Simulation summary

Ba₄Hf₃S₁₀ (#139) | G0W0@r2SCAN (with r2SCAN's spin-orbit coupling added) | calculated least direct gap by G0W0 with spin-orbit coupling: 2.07 eV | calculated excess of the least direct gap over the band gap by G0W0 with spin-orbit coupling: 0.30 eV